In experiments on LaRu4P12 (Im-3), the bulk modulus is 172 GPa (filled skutterudite). AM05 gives LaRu4P12 (Im-3) a bulk modulus of 181 GPa.
DFT (r2SCAN) predicts that Mn5Ga2Ge (I-4m2) ((001) in-plane biaxial strain of -2%) (remark: not the ground state) has a net magnetic moment of 0.00 μB/atom.
hybrid DFT (HSE06) gives CmTe2 (P4/nmm) a calculated band gap of 0.00 eV.
DFT (r2SCAN) gives Zr3Se4 (Cmmm) a bulk modulus of 86 GPa.
DFT (r2SCAN) predicts that Mn3N2 (R-3c) has a nearest neighbours (Mn–N) of 2.01 Å.
r²SCAN+rVV10 with HSE06 band edges predicts that Se vacancy in Cd4TeSe2S (I-42m) (in the growth that favours it most) (remark: further charges may be stable) has a formation energy with Fermi level at valence band top (charge +2) of -0.27 eV, a formation energy with Fermi level at valence band top (charge +1) of 1.15 eV and a formation energy with Fermi level at valence band top (charge 0) of 1.46 eV.
r²SCAN+rVV10 predicts that amorphous Ge–As–S (12 at.% Ge, 7 at.% As and 81 at.% S) (remark: a learned potential made the glass) has a harmonic heat capacity (500 K) of 0.594 J/(g K) and a harmonic heat capacity (600 K) of 0.603 J/(g K).
hybrid DFT (HSE06) gives CuCrGeS4 (Imma) a calculated band gap of 0.78 eV.
DFT (r2SCAN) gives CaZn3Pt4O12 (Im-3) a tensile strain at the peak stress of 12 % and an ideal tensile strength along a cube axis of 16.6 GPa.
DFT (r2SCAN) predicts that CaLaZnSn (F-43m) has a reflectance (450 nm) of 65 %, a reflectance (550 nm) of 54 %, a reflectance (633 nm) of 43 % and a reflectance (650 nm) of 42 %.
DFT (r2SCAN) predicts that Co2ZnSn (Fm-3m) (+2.4% equibiaxial strain in (110), other strain components zero) has a net magnetic moment of 0.36 μB/atom.
DFT (r2SCAN) gives Hf2V3Ge (P6_3/mmc) a nearest neighbours (V–V) of 2.46 Å, a nearest neighbours (V–Ge) of 2.65 Å and a nearest neighbours (Hf–V) of 2.97 Å.
rev-vdW-DF2 predicts that CaLa3Pt2Si2 (Pm) has a calculated band gap of 0.00 eV.
DFT-PBEsol predicts that MgNb2S6 (C2/m) has a mean distance from the Nb site to its 5 nearest neighbours of 2.372 Å.
GFN1-xTB (tight binding) predicts that PbGeSi6 (Amm2) has a lowest optical phonon at the zone centre (negative if imaginary) of 24.77 cm⁻¹.
DFT (r2SCAN) gives AgSiP (R3m) a mean electron effective mass of 0.19 m_e.
DFT (r2SCAN) predicts that Mg2TiSnO6 (R3) has a refractive indices for light polarised (across c) of 2.078 and a refractive indices for light polarised (along c) of 2.057.
DFT (r2SCAN) predicts that Nb2Ir2SnGe (Pm) has an energy above hull of 16 meV/atom, a cohesive energy of 6.38 eV/atom, a density of 11.16 g/cm³ and a formation energy with spin-orbit coupling of -0.669 eV/atom.
r²SCAN+rVV10 shifted to the HSE06 gap predicts that Fr2HgPo2 (C2/m) has a refractive index at long wavelengths of 2.41, an electronic permittivity of 5.83, a refractive index at 589 nm of 2.90, a birefringence at long wavelengths of 0.683, a birefringence at 589 nm of 1.117 and an onset of direct absorption at 1 per μm of 1.97 eV.
r²SCAN, from the Fermi surface gives TmLu3Al8 (Pmmm) a mean plasma frequency of 4.90 eV.
DFT (r2SCAN) predicts that Fe2CoSn3 (Cmmm) has an elastic constant (C11) of 174 GPa, an elastic constant (C12) of 83.6 GPa, an elastic constant (C13) of 36.1 GPa, an elastic constant (C22) of 181 GPa, an elastic constant (C23) of 38.3 GPa and an elastic constant (C33) of 173 GPa.
r²SCAN+U predicts that a (010)-oriented surface of CaV2O4 (P2_1/c) (terminated by O over O and Ca) has an outer atoms move out from slab middle (O) of -0.13 Å.
DFT (r2SCAN) predicts that Ba3Zn2Ga3 (Cmcm) has a field gradient Vzz (Zn) of -3.80 ×10²¹ V/m², a field gradient's asymmetry (Zn) of 0.50, a quadrupole coupling size (Zn) of 11.2 MHz and a highest NQR line (Zn) of 3.22 MHz.
PET-OMat-S (machine-learned potential) predicts that Sb4SeTe5 (C2/m) has a shear modulus (Hill average) of 12.69 GPa, a Young's modulus (Hill average) of 31.60 GPa, a Poisson's ratio (Hill average) of 0.245, a longitudinal speed of sound in a polycrystal of 2.542 km/s, a transverse speed of sound in a polycrystal of 1.477 km/s and an elastic Debye temperature of 150.1 K.